First-principles data

r2SCAN+rVV10 run on Cd4MnIn2Te8 (space group I-4m2) finished: maximum local magnetic moment = 4.37 μ_B, saturation magnetisation μ_0M_s = 0.00 T, energy gain of the FM state over the most stable alternative spin configuration = -10 meV per magnetic atom
DFT-HSE06 run on Sr₂SiO₄ (space group Fddd, No. 70) finished: calculated band gap = 5.67 eV
DFT-PBEsol run on Cd₃MgSeTe₃ (space group Pmm2, No. 25) finished: electron effective mass = 0.09 m₀
r2SCAN+SOC run on ruarsite (RuAsS) (remark: The undoped crystal's own electrons and holes change the coefficient by 10 μV/K or more up to 10¹⁹ per cm³ at 900 K, and the second set's often at heavier doping and lower temperature too. Those values hang on the gap, and on giving electrons and holes the same relaxation time. r2SCAN usually makes a gap too narrow. HSE06 gives these bands a gap of 1.51 eV) finished: relaxation-time-normalized electrical conductivity of the undoped crystal at 600 K = 0.00071 ×10¹⁸ per Ω m s, relaxation-time-normalized electrical conductivity of the undoped crystal at 900 K = 0.034 ×10¹⁸ per Ω m s
DFT-r2SCAN run on BaPdGe (space group P2₁3, No. 198) finished: plasma frequency = 2.13 eV, square root of the mean-square Fermi velocity = 4.54 ×10⁵ m/s, product of resistivity and mean free path = 49.6 ×10⁻¹⁶ Ω m²
DFT-HSE06 run on AgAlTe₂, (010)-oriented film, approx. thickness: 9 Å, orientation: {110} (parent cubic basis), substitution: S for outermost Te finished: calculated band gap = 2.25 eV
DFT-r2SCAN run on SrS₂ (space group I4/mcm, No. 140), temperature: 600 K finished: median free path of the heat carriers = 10 nm, v_median of heat-carrying phonons = 3.0 km/s, median τ of heat-carrying phonons = 3.3 ps
DFT-r2SCAN run on AlInWO₆ (space group P312, No. 149), (10-10)-plane biaxial strain: +2% finished: lowest Γ-point phonon frequency excluding acoustic modes (imaginary reported as negative) = 115.2 cm^-1, orientationally averaged electronic relative permittivity ε_r,∞ = 5.309, static refractive index n(0) averaged over directions = 2.304
DFT-r2SCAN run on triclinic KGdMo₂O₈ finished: energy above the convex hull = 0.0 meV per atom, E_coh = 5.85 eV/atom, mass density = 4.95 g/cm^3
DFT-r2SCAN run on LaScGa (space group Cmcm) finished: orbital-resolved DOS at E_F for La 5d (eV⁻¹ per La atom) = 0.60, orbital-resolved DOS at E_F for La 4f (eV⁻¹ per La atom) = 0.059, orbital-resolved DOS at E_F for Sc 3d (eV⁻¹ per Sc atom) = 0.49, orbital-resolved DOS at E_F for Ga 4s (eV⁻¹ per Ga atom) = 0.009, orbital-resolved DOS at E_F for Ga 4p (eV⁻¹ per Ga atom) = 0.42
DFT-r2SCAN run on Au₃Zn₂ (space group Fdd2, No. 43) finished: ratio of absorption cross-section to particle volume for a small sphere suspended in water at wavelengths of 400 to 700 nm = 14 μm²/μm³, ratio of absorption cross-section to particle volume for a small sphere suspended in water at wavelengths of 700 to 1350 nm = 3.5 μm²/μm³
DFT-r2SCAN run on ScHf₃Pt₄ (space group Pm, No. 6) finished: imaginary dielectric function ε_2 (interband only) at 3 eV = 13, imaginary dielectric function ε_2 (interband only) at 5 eV = 11
r2SCAN+rVV10 run on C5H12AlN (space group P21/c) finished: Pugh ratio (K/G) = 1.73, compressional wave velocity = 3.84 km/s, shear wave velocity = 2.19 km/s, mean acoustic wave velocity = 2.44 km/s, Debye temperature θ_D = 355 K, minimum lattice thermal conductivity = 1.1 W m⁻¹ K⁻¹
DFT-r2SCAN run on Ti₇Bi₄ (space group C2/m, No. 12) finished: 3d orbital population per Ti atom (occupied states) = 3.0, mean energy of the filled titanium 3d states measured from the Fermi level = -1.36 eV, 6s orbital population per Bi atom (occupied states) = 1.7, mean energy of the filled bismuth 6s states measured from the Fermi level = -11.60 eV, 6p orbital population per Bi atom (occupied states) = 3.8, mean energy of the filled bismuth 6p states measured from the Fermi level = -3.31 eV
r2SCAN+U+rVV10 run on RbCoFe2Cl8 (space group P-1) finished: saturation magnetisation μ_0M_s = 0.22 T, spin polarization at the Fermi level = -100 %
DFT-r2SCAN run on Hf₂Rh₅AlB₂ (space group P4/mbm, No. 127) finished: hafnium electric field gradient (V_zz) = -8.12 ×10²¹ V/m², hafnium electric field gradient (EFG) asymmetry parameter = 0.90, magnitude of the Hf quadrupole coupling constant = 662 MHz, position of the highest-frequency peak in the hafnium NQR spectrum = 130 MHz, aluminum electric field gradient (V_zz) = 0.51 ×10²¹ V/m², aluminum electric field gradient (EFG) asymmetry parameter = 0.00
DFT-PBEsol run on RbCoF₆ (space group R-3m, No. 166), lattice parameters set to RbIrF₆ values finished: calculated band gap = 0.00 eV
DFT-HSE06 run on KScO2 (space group R-3m), Sc on K's site finished: charge-state transition level (1+/2+) referenced to the VBM = 4.24 eV, charge-state transition level (1+/2+) under the CBM = 1.12 eV, charge-state transition level (0/1+) referenced to the VBM = 4.79 eV, charge-state transition level (0/1+) under the CBM = 0.58 eV, charge-state transition level (1-/0) referenced to the VBM = 5.32 eV, charge-state transition level (1-/0) under the CBM = 0.04 eV
DFT (LDA) run on WCoPt (space group Imm2, No. 44), (110)-oriented surface, 10.9 Å thick finished: DOS near E_F (about ±0.2 eV) = 0.942 states/eV per atom
DFT-r2SCAN run on Au₄In₃Sb₃ (space group P3m1, No. 156) finished: ρλ along the worst axis = 22.5 ×10⁻¹⁶ Ω m²
DFT-r2SCAN run on ZrSnSb (space group P4/nmm, No. 129) finished: antimony electric field gradient (V_zz) = 5.38 ×10²¹ V/m², antimony electric field gradient (EFG) asymmetry parameter = 0.00, magnitude of the Sb quadrupole coupling constant = 70.6 MHz, position of the highest-frequency peak in the antimony NQR spectrum = 21.2 MHz
DFT-r2SCAN run on interstitial fluorine segregated at the Y₃Si₅(0001)/Si(111) interface, sheet concentration of 1.3×10¹⁴ atoms/cm² (remark: an idealized interface; this method failed its lab check) finished: interstitial site energy in the bulk-like region of Si, referenced to the main interfacial site = 3.50 eV, energy of the interstitial configuration at the interface, measured from the primary interface site = 0.00 eV, energy of an interstitial in bulk Y₃Si₅ relative to the main interface site = 1.01 eV
r2SCAN with HSE06 band edges run on Sr₉Cu₂Zn₄O₁₄ (space group C2/m, No. 12), point defect Cu_Zn, 4i site at (0.4, 0, 0.46) (remark: further charges may be stable) finished: charge-state transition level (1-/0) referenced to the VBM = 2.12 eV, charge-state transition level (1-/0) under the CBM = 1.51 eV
DFT (LDA) run on BaYZn₄ (space group Immm, No. 71), lattice parameters set to CaYZn₄ values finished: DOS near E_F (about ±0.2 eV) = 0.865 states/eV per atom